Computed values

Calculations on Ti6MnAs2 [P-62m] with r2SCAN + spin-orbit coupling yield a magnetic anisotropy energy density of 0.11 MJ/m³, a magnetic anisotropy energy (MAE) of 0.10 meV per magnetic atom, a magnetic anisotropy field HK of 1.0 T, a magnetic hardness parameter of 1.35, an upper bound on (BH)_max of 16 kJ/m³ and a spin magnetization of 0.28 T.
Calculations on FePdPt14 [Amm2] with r2SCAN + spin-orbit coupling yield a magnetic anisotropy energy density of 0.70 MJ/m³, a magnetic anisotropy energy (MAE) of 1.1 meV per magnetic atom and a spin magnetization of 0.37 T.
Calculations on TaCrGaC [P-3m1] with r2SCAN + spin-orbit coupling yield a magnetic anisotropy energy density of -1.78 MJ/m³ and a magnetic anisotropy energy (MAE) of -0.59 meV per magnetic atom.
With r2SCAN + spin-orbit coupling, we obtain for MnScInSe3 [Cmcm] a magnetic anisotropy energy density of 0.15 MJ/m³ and a magnetic anisotropy energy (MAE) of 0.14 meV per magnetic atom.
Calculations on CrFe2Pt [P4/mmm] with r2SCAN + spin-orbit coupling yield a magnetic anisotropy energy density of 10.8 MJ/m³, a magnetic anisotropy energy (MAE) of 1.2 meV per magnetic atom, a magnetic anisotropy field HK of 63 T, a magnetic hardness parameter of 8.59, an upper bound on (BH)_max of 37 kJ/m³ and a spin magnetization of 0.43 T.
Calculations on CoPdPt2 [R-3m] with r2SCAN + spin-orbit coupling yield a magnetic anisotropy energy density of 9.95 MJ/m³, a magnetic anisotropy energy (MAE) of 3.6 meV per magnetic atom, a magnetic anisotropy field HK of 40 T, a magnetic hardness parameter of 5.70, an upper bound on (BH)_max of 77 kJ/m³ and a spin magnetization of 0.62 T.
Calculations on ZnCrP2O7 [P-1] with r2SCAN + spin-orbit coupling yield a magnetic anisotropy energy density of 0.52 MJ/m³, a magnetic anisotropy energy (MAE) of 0.40 meV per magnetic atom, a magnetic anisotropy field HK of 3.5 T, a magnetic hardness parameter of 2.13, an upper bound on (BH)_max of 29 kJ/m³ and a spin magnetization of 0.38 T.
Calculations on Rh2CrSi [I4/mmm] with r2SCAN + spin-orbit coupling yield a magnetic anisotropy energy density of -2.70 MJ/m³ and a magnetic anisotropy energy (MAE) of -0.88 meV per magnetic atom.
With r2SCAN + spin-orbit coupling, we obtain for Na4IrO4 [I4/m] a magnetic anisotropy energy density of 20.1 MJ/m³ and a magnetic anisotropy energy (MAE) of 15 meV per magnetic atom.
With r2SCAN + spin-orbit coupling, we obtain for BaFe2Al9 [P6/mmm] a magnetic anisotropy energy density of 0.053 MJ/m³ and a magnetic anisotropy energy (MAE) of 0.036 meV per magnetic atom.
With r2SCAN + spin-orbit coupling, we obtain for Mg4MnPt5 [P4/mmm] a magnetic anisotropy energy density of -1.16 MJ/m³ and a magnetic anisotropy energy (MAE) of -1.1 meV per magnetic atom.
Calculations on Ba5Ru2O9Cl2 [P63/mmc] with r2SCAN + spin-orbit coupling yield a magnetic anisotropy energy density of 0.36 MJ/m³ and a magnetic anisotropy energy (MAE) of 0.41 meV per magnetic atom.
Calculations on SrRhF6 [R-3] with r2SCAN + spin-orbit coupling yield a magnetic anisotropy energy density of -7.02 MJ/m³, a magnetic anisotropy energy (MAE) of -5.4 meV per magnetic atom and a spin magnetization of 0.09 T.
With r2SCAN + spin-orbit coupling, we obtain for RbFeMo2O8 [P-3] a magnetic anisotropy energy density of -0.17 MJ/m³ and a magnetic anisotropy energy (MAE) of -0.22 meV per magnetic atom.
Calculations on Ca5Mn8O13 [R3m] with r2SCAN + spin-orbit coupling yield a magnetic anisotropy energy density of -1.11 MJ/m³ and a magnetic anisotropy energy (MAE) of -0.27 meV per magnetic atom.
Calculations on La3FeWO6S3 [P63/m] with r2SCAN + spin-orbit coupling yield a magnetic anisotropy energy density of -0.11 MJ/m³ and a magnetic anisotropy energy (MAE) of -0.14 meV per magnetic atom.